Simulation summary

| Crystal | Space group | Functional | Result |
|---|---|---|---|
| Au₂BiSr₂ | P4/mbm, #127 | DFT-PBEsol | conventional cell volume 275.8 Å³; number of atoms in the cell 10 |
| CdIn₂P₄Si | I4̄2m, #121 | DFT-r2SCAN | conventional cell volume 375.2 Å³; number of formula units Z 2 |
| BaCa2S3 | Immm | DFT-PBEsol | conventional cell volume (12 atoms) 318.6 Å³ |
| rock-salt sodium fluoride | - | RPBE | conventional cell volume (8 atoms) 112.5 Å³ |
| β-niobium monohydride | - | r2SCAN+rVV10 | conventional cell volume (Z = 4) 83.70 Å³ |
| CoRuTa | P6₃/mmc, #194 | DFT-r2SCAN | conventional cell volume (Z = 2) 81.61 Å³ |
| ScTi2Se4 | C2/m | DFT-r2SCAN | conventional cell volume (14 atoms) 300.0 Å³ |
| Au₂CdSeSnTe₃ | Cm, #8 | AM05 | conventional cell volume 501.1 Å³; number of atoms in the cell 16 |
| Ta3Ge | P4/nmm | DFT-r2SCAN | conventional cell volume 139.2 Å³; number of atoms in the cell 8 |
| AsSb₃Zr₅ | P6₃/mcm, #193 | DFT-r2SCAN | conventional cell volume (Z = 2) 383.8 Å³; volume per atom 21.32 Å³ |
| CsCa2Br5 | Immm | r2SCAN+rVV10 | conventional cell volume (Z = 2) 513.3 Å³ |
| Rh2CuInB | P4/mmm | r2SCAN+rVV10 | conventional cell volume 66.79 Å³; number of atoms in the cell 5 |